{"formula": "cubic EuNiO₆SrW", "sg": "F4̄3m, No. 216", "xc": "r²SCAN+U", "net magnetic moment μ [μB per atom]": 0.00}